Calculated properties

Crystal & Symmetry & System & Method & Defect formation energy at the valence band maximum (q = +2) [eV] & Defect formation energy at the valence band maximum (q = +1) [eV] & Defect formation energy at the valence band maximum (q = 0) [eV] & Defect formation energy at the valence band maximum (q = -1) [eV] & Defect formation energy at the valence band maximum (q = -2) [eV] \\
\hline
ordered Cd0.5Zn0.5Se & P3m1 & point defect V_Zn, optimal growth conditions for forming the defect & r²SCAN+rVV10 with HSE06 band edges & 1.77 & 2.49 & 2.08 & 2.25 & 2.94 \\